Simulation summary

r²SCAN+rVV10 predicts that rhombohedral bismuth selenide Bi10Se3 (No. 166) has an energy above hull of 8 meV/atom, a cohesive energy of 2.74 eV/atom, a states at Fermi level of 0.07 per eV per atom, an unenhanced Sommerfeld coefficient of 2.2 mJ/(mol K²), a density of 9.05 g/cm³ and a formation energy with spin-orbit coupling of -0.133 eV/atom. r²SCAN+rVV10 predicts that tetragonal hafnium selenide Hf3Se2 (No. 139) has an energy above hull of 39 meV/atom, a cohesive energy of 6.18 eV/atom, a states at Fermi level of 0.30 per eV per atom, an unenhanced Sommerfeld coefficient of 3.55 mJ/(mol K²), a density of 10.91 g/cm³ and a formation energy with spin-orbit coupling of -1.082 eV/atom.